DFT results

compound, symmetry, method, remark, result
rhombohedral BaTiO3 (11-20)/CuAlS2 (101) stack, -, r2SCAN+rVV10, -, work of separation 1.40 J/m²; shortest interfacial contact distance 1.77 angstrom; dipole-induced potential shift at the interface -2.33 eV
La5Ru2In, I4/mcm, r2SCAN meta-GGA, -, ε2^inter(3 eV) 14; ε2^inter(5 eV) 5.3
"amorphous TiO2–SiO2–Nb2O5 (52.8 mol% TiO2, 34.8 mol% SiO2, 12.4 mol% Nb2O5)", -, r2SCAN+rVV10, a learned potential made the glass, "vibrational specific heat (harmonic, T = 500 K) 0.771 J/g·K; vibrational specific heat (harmonic, T = 600 K) 0.807 J/g·K"
K2V3Br8, C2/m, r2SCAN+U+rVV10, -, hole effective mass along the b axis 4.6 m_e